Crystal	Space group	Theory	∂Pa/∂T at constant strain at 300 K [MPa/K]	Thermal pressure coefficient along the b axis at 300 K [MPa/K]	Compressive thermal stress along c per unit temperature rise in a fixed cell at 300 K [MPa/K]
BeGeSb2	I-42d	r2SCAN+rVV10	1.1	1.1	1.1
chalcopyrite In₀.₅Ga₀.₅As	-	r2SCAN+rVV10	1.2	1.2	1.1
AsCuGeSe	R3m, #160	DFT-r2SCAN	1.8	1.8	2.1
AlB2-type yttrium diboride	-	DFT-r2SCAN	3.2	3.2	3.5
B₃Nb₂	Cmcm, #63	DFT-r2SCAN	5.2	4.2	4.3
orthorhombic tantalum(V) nitride	-	DFT-r2SCAN	3.4	2.4	3.5
alpha-molybdenum disilicide	-	DFT-r2SCAN	4.0	4.0	4.9
Pd₃Ti₂	Cmcm, #63	DFT-r2SCAN	7.4	3.2	6.5